CeBaLiTe3 (Cmcm) was studied in r2SCAN+rVV10, where its hull distance equals 0.0 meV per atom, its energy of cohesion equals 4.36 eV per atom, its density equals 5.45 g/cm3 and its energy of formation including the spin-orbit interaction equals -1.735 eV per atom. Within r²SCAN, In3Cu2Sr (P6/mmm) is found to have a calculated energy band gap of 0.00 eV. Within r²SCAN, GaNbNi2 (P6_3/mmc) is found to have a saturation magnetization of 0.044 T and a spin polarization P at the Fermi energy of 35 %. orthorhombic CuS (Cmcm) was studied in r²SCAN, where its shortest S–S distance equals 2.10 Å and its first-neighbor distance r(Cu–S) equals 2.17 Å. Mo0.25W0.75S2/WSe2 bilayer was studied in r2SCAN+rVV10 with HSE06 band edges (remark: this method failed a lab check: barrier for holes), where its E_v(WSe2) - E_v(Mo0.25W0.75S2) equals 0.728 eV. Within r2SCAN+rVV10, Co2Ni2CuRu2 (Pm) is found to have a near-Fermi-level density of states (DOS, window half-width ≈ 0.4 eV) of 1.056 states/eV per atom, a spin polarisation in the vicinity of the Fermi level of -27.59 % and a maximum atom-resolved spin moment of 2.027 μB. Within r2SCAN+rVV10, ScAgTe2 (P-3m1) is found to have a √⟨u²⟩ per Cartesian component for Ag at 298 K of 0.161 Å, a √⟨u²⟩ per Cartesian component for Sc at 298 K of 0.107 Å and a √⟨u²⟩ per Cartesian component for Te at 298 K of 0.100 Å. CoFe6Ge (Fm-3m) was studied in r2SCAN, with independent particles, where its imaginary part of the film's refractive index at 365 nm equals 2.95 and its n_film(365 nm) equals 2.20.